Simulation summary

ZrInBi in I4/mmm by r2SCAN+rVV10 -> Zr 4d partial density of states at the Fermi level per eV per Zr atom 0.33, In 5s partial density of states at the Fermi level per eV per In atom 0.038, In 5p partial density of states at the Fermi level per eV per In atom 0.15, Bi 6s partial density of states at the Fermi level per eV per Bi atom 0.031, Bi 6p partial density of states at the Fermi level per eV per Bi atom 0.17
Nb6MnRh in I4/mmm by r²SCAN -> Nb 4d partial density of states at the Fermi level per eV per Nb atom 0.56, Mn 3d partial density of states at the Fermi level per eV per Mn atom 0.61, Rh 4d partial density of states at the Fermi level per eV per Rh atom 0.30
AgAu2Te4 in I4_1/a, #88 by r2SCAN+rVV10 -> Ag 4d partial density of states at the Fermi level per eV per Ag atom 0.23, Au 5d partial density of states at the Fermi level per eV per Au atom 0.057, Te 5s partial density of states at the Fermi level per eV per Te atom 0.009, Te 5p partial density of states at the Fermi level per eV per Te atom 0.58
Ir2In2B in Immm by r²SCAN -> Ir 5d partial density of states at the Fermi level per eV per Ir atom 0.37, In 5s partial density of states at the Fermi level per eV per In atom 0.072, In 5p partial density of states at the Fermi level per eV per In atom 0.17, B 2p partial density of states at the Fermi level per eV per B atom 0.077